DFT results

crystal, space group, method, result
PtAl4Si, R-3m, DFT-PBEsol, unit cell volume (hexagonal axes) 314.1 Å³; number of formula units Z 3; volume per atom 17.45 Å³
HfWO5, I4mm, DFT (LDA), unit cell volume 263.8 Å³; number of formula units Z 2
Ba2GeBi5, I4mm, r2SCAN+rVV10, unit cell volume 561.8 Å³; number of formula units Z 2
calcite LuBO3, R-3c, DFT-PBE, "unit cell volume (hexagonal axes, Z = 6) 347.4 Å³"
NH4Cu2F5, Cc, DFT-HSE06, unit cell volume 502.1 Å³; number of atoms in the cell 48; volume per atom 10.46 Å³
Ba3H2Si2O6, P3, r2SCAN+rVV10, unit cell volume 682.1 Å³; number of formula units Z 3
AuCu5Sn2, I4/mmm, optPBE-vdW, unit cell volume 253.8 Å³; number of formula units Z 2
Fe2Pd5, I4/mmm, DFT-r2SCAN, unit cell volume 199.6 Å³; number of atoms in the cell 14
Cs3Rb4GdO5, P1, DFT-r2SCAN, unit cell volume (Z = 1) 343.2 Å³; volume per atom 26.40 Å³
YbCl2, Pnnm, DFT-HSE06, unit cell volume 165.4 Å³; number of formula units Z 2; volume per atom 27.56 Å³
TaW2B6, R-3m, PET-OMAD-S (machine-learned potential), unit cell volume (hexagonal axes) 237.9 Å³; number of atoms in the cell 27; volume per atom 8.812 Å³
rock-salt ZrC, Fm-3m, PET-OMat-S (machine-learned potential), unit cell volume 104.5 Å³; number of formula units Z 4
Sc3InGa2N6, R3, MACE-MPA-0 (machine-learned potential), "unit cell volume (hexagonal axes, Z = 3) 494.4 Å³; volume per atom 13.73 Å³"
NbSSe, P-3m1, GFN1-xTB (tight binding), unit cell volume (6 atoms) 102.2 Å³; volume per atom 17.04 Å³
WMoGe2Si2, P4mm, DFT-PBE, unit cell volume 87.08 Å³; number of formula units Z 1
WNbS4, P-6m2, r2SCAN+rVV10, unit cell volume 113.2 Å³; number of formula units Z 1; volume per atom 18.87 Å³
Y4Ag3In, R-3m, DFT-r2SCAN, unit cell volume (hexagonal axes) 590.4 Å³; number of atoms in the cell 24
Zr4RhGa, I422, DFT-r2SCAN, unit cell volume (Z = 2) 238.9 Å³
KCu4AsS4, P21, DFT-r2SCAN, unit cell volume 387.0 Å³; number of formula units Z 2
Ba2La2O5, P21/c, DFT-r2SCAN, unit cell volume 326.3 Å³; number of formula units Z 2
NiSi, F-43m, MACE-MPA-0 (machine-learned potential), unit cell volume 137.0 Å³; number of atoms in the cell 8
MgYIr2Ge2, P-3m1, DFT-HSE06, unit cell volume (Z = 1) 104.5 Å³
NiIrCo2, F222, DFT-r2SCAN, unit cell volume (Z = 4) 189.3 Å³
rock-salt ZnO, Fm-3m, MACE-MPA-0+D3(BJ) (machine-learned potential), unit cell volume 79.61 Å³; number of atoms in the cell 8; volume per atom 9.951 Å³